DFT results

[r2SCAN] intermetallic CaNi5 (P6/mmm): unit cell volume (6 atoms) = 80.34 Å³
[MACE-MPA-0 (machine-learned potential)] scandium zinc gallium germanide (Sc3ZnGa3Ge2) (P-62m): conventional cell volume (Z = 1) = 161.7 Å³
[CHGNet 0.3.0 (machine-learned potential)] copper nickel manganese oxide (CuNiMn4O8) (F-43m): volume of the conventional unit cell (56 atoms) = 616.5 Å³
[r2SCAN] PdF4 (Fdd2): cell volume V (Z = 8) = 500.2 Å³
[r2SCAN] Al4Rb3KAs4O2 (P1): volume of the conventional unit cell = 333.6 Å³, number of formula units Z = 1
[PET-MAD-S 1.6 (machine-learned potential)] cesium zirconium tungsten chloride (Cs2ZrWCl6) (P-3m1): cell volume (Z = 1) = 274.3 Å³, volume per atom = 27.43 Å³
[r2SCAN+rVV10] Al2TeSe4 (I4/m): unit cell volume = 361.9 Å³, number of formula units Z = 2, volume per atom = 25.85 Å³
[r2SCAN] Mo2NbKSi6N12 (R32): volume of the unit cell (hexagonal axes) = 793.3 Å³, number of formula units Z = 3
[PBEsol] intermetallic Fe3CoPdNi (P3m1): cell volume V = 70.07 Å³, number of formula units Z = 1, volume per atom = 11.68 Å³
[HSE06+D3] C8H9NO (P-1): volume of the unit cell = 344.8 Å³, number of formula units Z = 2, volume per atom = 9.073 Å³
[MACE-MPA-0+D3(BJ) (machine-learned potential)] BiSbIn2O6 (R3): unit cell volume (hexagonal axes) = 441.7 Å³, number of formula units Z = 3
[PBEsol] KAuO2 (Cmcm): unit cell volume = 305.2 Å³, number of atoms in the cell = 16, volume per atom = 19.08 Å³
[optB88-vdW] sodium lithium magnesium fluoride (NaLiMg2F6) (Amm2): unit cell volume = 215.5 Å³, number of atoms in the cell = 20, volume per atom = 10.77 Å³
[r2SCAN] Mn2La3S6Br (P2_1): unit cell volume (24 atoms) = 585.4 Å³
[r2SCAN] VPdAu (I4mm): cell volume = 93.36 Å³, number of formula units Z = 2
[r2SCAN] strontium zirconate (P6_3/mmc): volume of the unit cell = 156.8 Å³, number of atoms in the cell = 10, volume per atom = 15.68 Å³
[PBE] RbPb2AsBr2 (P-6m2): unit-cell volume (Z = 1) = 208.4 Å³
[PBE] intermetallic NbMo2 (Fmmm): volume of the conventional unit cell = 198.7 Å³, number of atoms in the cell = 12, volume per atom = 16.56 Å³
[PBEsol] strontium ruthenium manganese oxide (Sr2RuMnO6) (P4/mcc) (remark: doubtful): cell volume V (Z = 2) = 227.0 Å³
[rVV10] iridium aluminum silicide (IrAl6Si2) (P-62m): cell volume V = 147.5 Å³, number of atoms in the cell = 9, volume per atom = 16.39 Å³
[HSE06+D3] CdI2-type tin diselenide: cell volume V (3 atoms) = 73.92 Å³, volume per atom = 24.64 Å³
[SevenNet-l3i5 (machine-learned potential)] Sc2AsPO8 (Amm2): volume of the unit cell (24 atoms) = 306.9 Å³
[r2SCAN] intermetallic Fe3Ni2 (P4/mmm): unit cell volume = 113.2 Å³, number of formula units Z = 2, volume per atom = 11.32 Å³
[r2SCAN] intermetallic FePd4Ag (Pmmm): unit-cell volume (Z = 1) = 89.64 Å³
[PBEsol] intermetallic VGa3 (I4/mmm): cell volume V (8 atoms) = 113.8 Å³
[r2SCAN] half-Heusler TiNiSb: unit-cell volume = 206.9 Å³, number of formula units Z = 4
[MACE-MPA-0 (machine-learned potential)] MnReAu2Ga4 (C2/m): conventional cell volume (Z = 4) = 522.2 Å³
[SevenNet-0 (machine-learned potential)] intermetallic LuYIn4Ga2 (Pmm2): cell volume = 185.3 Å³, number of formula units Z = 1, volume per atom = 23.16 Å³
[LDA] intermetallic Ag3In2Sn (P4/mmm): volume of the conventional unit cell = 117.9 Å³, number of atoms in the cell = 6
[PBEsol] strontium zirconium niobium oxide (Sr2ZrNbO6) (P4/mmm): cell volume (Z = 1) = 135.5 Å³, volume per atom = 13.55 Å³
[PBEsol] wurtzite gallium antimonide (P6_3mc): unit-cell volume = 114.1 Å³, number of formula units Z = 2, volume per atom = 28.53 Å³
[HSE06] Y4Si3Ge (Cm): unit cell volume = 348.8 Å³, number of atoms in the cell = 16